Computed values

Formula	Space group	Functional	Result
KLiPO₃F·H₂O	P2₁/c	DFT-r2SCAN	CB effective mass me* at 8° from the a* direction 0.57 m0; me* perpendicular to that axis 0.54 m0
K₃LiSe₂	Ibam	r2SCAN+rVV10	electron m* (∥ a) 0.30 m0; electron effective mass along the b axis 0.34 m0; me*[001] 0.36 m0
CaRu2O6	Pnma	DFT-r2SCAN	electron effective mass along the b axis 0.47 m0; me*[001] 6.0 m0; electron m* (∥ a) 8.5 m0
triclinic LiTiO(PO₄)	-	DFT-r2SCAN	me* at 14° from [101] 4.8 m0; me* at 10° from [1−1−1] 6.7 m0; me* at 22° from [110] 9.0 m0